{"compound": "diantimony pentoxide", "space_group": "F-43m", "method": "r2SCAN", "formation enthalpy [eV atom⁻¹]": -1.08, "experiment": "Sb2O5 (cubic): formation enthalpy = -234.4 kcal/mol (298 K)"}
{"compound": "ZrIr2Zn", "space_group": "Fm-3m", "method": "PBEsol", "formation enthalpy [eV atom⁻¹]": -0.64}
{"compound": "TiIrAl", "space_group": "P-62m", "method": "r2SCAN", "formation enthalpy [eV atom⁻¹]": -0.95}
{"compound": "K5Ba2P3", "space_group": "P6_3/mmc", "method": "r2SCAN+rVV10", "formation enthalpy [eV atom⁻¹]": -0.68}
{"compound": "PbSb2O6-type strontium metaantimonate", "space_group": "P-31m", "method": "HSE06", "formation enthalpy [eV atom⁻¹]": -1.93}
{"compound": "Rh8Ag4Te5", "space_group": "I4/m", "method": "r2SCAN", "formation enthalpy [eV atom⁻¹]": -0.07}
{"compound": "orthorhombic cesium lead tribromide", "space_group": "Pnma", "method": "r2SCAN", "formation enthalpy [eV atom⁻¹]": -1.50}
{"compound": "RbSbAsF7", "space_group": "P1", "method": "r2SCAN+D3", "formation enthalpy [eV atom⁻¹]": -2.55}
{"compound": "P2S19", "space_group": "R3", "method": "r2SCAN+D4", "formation enthalpy [eV atom⁻¹]": 0.04}
{"compound": "tungsten(V) oxytribromide", "space_group": "P-1", "method": "r2SCAN+rVV10", "formation enthalpy [eV atom⁻¹]": -1.08, "experiment": "WOBr3 (phase not stated): formation enthalpy = -527 kJ/mol (single crystal)"}
{"compound": "Mo2RhAl5", "space_group": "P4/mmm", "method": "PBEsol", "formation enthalpy [eV atom⁻¹]": -0.23}
{"compound": "MoTc4N3", "space_group": "P-6m2", "method": "r2SCAN", "formation enthalpy [eV atom⁻¹]": -0.27}